First-principles data

LaAl0.75Lu0.25O3/Sr0.5Pb0.5Sn0.75Ge0.25O3 interface (substrate: SrTiO3(001)) by a dielectric-dependent hybrid + SOC (remark: this method failed a lab check: barrier for electrons) -> CBO (second layer relative to the first layer) -2.87 eV
RbHg2F (space group #63) by r2SCAN+rVV10 -> me* along a 0.24 m0, electron mass parallel to the c-axis 0.31 m0, electron effective mass along [010] 5.8 m0
V2MnGeN (space group #140) by HSE06 (remark: doubtful) -> computed energy band gap 0.00 eV
film of Sb2Se3(100) [Pnma] on KI(110) [Fm-3m] by r2SCAN+rVV10 with HSE06 band edges -> VBO (film relative to the substrate) 0.714 eV, CBO (film relative to the substrate) -2.66 eV